Simulation summary

| crystal | symmetry | theory | result |
|---|---|---|---|
| C2SiGe5 | Pm | BEEF-vdW | cell volume 138.6 Å³; number of formula units Z 1 |
| ReMnGe2 | P21 | r²SCAN | unit cell volume 231.2 Å³; number of atoms in the cell 16 |
| CdHg2SSeTe | Imm2 | r²SCAN | volume of the conventional unit cell 360.7 Å³; number of formula units Z 2; volume per atom 30.06 Å³ |
| Ru2Ir2CuAl3 | R-3m | PET-OMAD-S (machine-learned potential) | unit cell volume (hexagonal axes) 314.1 Å³; number of formula units Z 3; volume per atom 13.09 Å³ |